First-principles data

When MnIn4SnSe8 (space group R3m) is calculated with r2SCAN+rVV10, the E above hull is 38 meV per atom, the cohesive energy (E_coh) is 3.44 eV per atom, the density of states at the Fermi level is 0.08 per eV per atom, the unenhanced Sommerfeld coefficient γ is 2.5 mJ/(mol K²), the theoretical density is 5.79 g cm⁻³ and the spin-orbit-corrected formation energy per atom is -0.646 eV per atom.
We ran PBEsol+DMFT on YFe2Ge2 (space group I4/mmm) (+2.25% biaxial strain in the (001) plane, other dimensions held) and found that its γ is 19.770 mJ/(mol K²). In experiments on unstrained YFe2Ge2 (ThCr2Si2 type, I4/mmm), the Sommerfeld coefficient is 100 mJ/(mol K²) (heat capacity).
When GaAl5Sb6 (space group C222) is calculated with PET-OMAD-S (machine-learned potential), the wavenumber of the lowest-lying optical phonon at the Brillouin zone centre (negative if imaginary) is 60.19 1/cm, the directionally averaged linear coefficient of thermal expansion (CTE) at 300 K is 3.528 10⁻⁶/K, the mean Gruneisen parameter ⟨γ⟩ (300 K) is 0.400, the Cp at 300 K is 275.4 J/(mol K) and the S at 298.15 K is 403.2 J/(mol K).
When Mg15Ag (space group P-6m2) is calculated with r2SCAN, the E above hull is 17 meV per atom, the cohesive energy (E_coh) is 1.80 eV per atom, the density of states at the Fermi level is 0.35 per eV per atom, the unenhanced Sommerfeld coefficient γ is 13.1 mJ/(mol K²) and the theoretical density is 2.24 g cm⁻³.
We ran r2SCAN on MnFeSb (space group Pnma) and found that its E above hull is 119 meV per atom, its cohesive energy (E_coh) is 3.52 eV per atom, its density of states at the Fermi level is 0.32 per eV per atom, its unenhanced Sommerfeld coefficient γ is 2.25 mJ/(mol K²), its theoretical density is 7.24 g cm⁻³ and its spin-orbit-corrected formation energy per atom is -0.035 eV per atom.
We ran r2SCAN on EuCrOsO6 (space group P-31c) and found that its E above hull is 29 meV per atom, its cohesive energy (E_coh) is 5.52 eV per atom, its density of states at the Fermi level is 0.55 per eV per atom, its unenhanced Sommerfeld coefficient γ is 11.61 mJ/(mol K²), its theoretical density is 7.19 g cm⁻³ and its spin-orbit-corrected formation energy per atom is -2.100 eV per atom.
When Zr4PdGa (space group I422) is calculated with r2SCAN, the E above hull is 23 meV per atom, the cohesive energy (E_coh) is 5.44 eV per atom, the density of states at the Fermi level is 1.01 per eV per atom, the unenhanced Sommerfeld coefficient γ is 14.28 mJ/(mol K²) and the theoretical density is 7.41 g cm⁻³.
When La2Be2SiO7 (space group P-421m) is calculated with r2SCAN, quasi-harmonic to first order, at constant pressure, with the electrons' part, if any, the heat capacity at constant pressure at 300 K (r2SCAN) is 208 J/(mol K).
We ran r2SCAN on Sr2Pd3InSn4 (space group P-4m2) and found that its E above hull is 26 meV per atom, its cohesive energy (E_coh) is 3.80 eV per atom, its density of states at the Fermi level is 0.41 per eV per atom, its unenhanced Sommerfeld coefficient γ is 9.6 mJ/(mol K²), its theoretical density is 7.43 g cm⁻³ and its spin-orbit-corrected formation energy per atom is -0.666 eV per atom.
We ran PBEsol+DMFT on Ni8As2P (space group C2/m) and found that its γ is 14.30 mJ/(mol K²).
When Y3TaRu4 (space group P4/mmm) is calculated with r2SCAN, the E above hull is 18 meV per atom, the cohesive energy (E_coh) is 6.06 eV per atom, the density of states at the Fermi level is 0.35 per eV per atom, the unenhanced Sommerfeld coefficient γ is 6.64 mJ/(mol K²), the theoretical density is 9.59 g cm⁻³ and the spin-orbit-corrected formation energy per atom is -0.376 eV per atom.
When ZrTiPdAg (space group P4mm) is calculated with r2SCAN, the E above hull is 42 meV per atom, the cohesive energy (E_coh) is 4.67 eV per atom, the density of states at the Fermi level is 0.43 per eV per atom, the unenhanced Sommerfeld coefficient γ is 4.04 mJ/(mol K²) and the theoretical density is 8.26 g cm⁻³.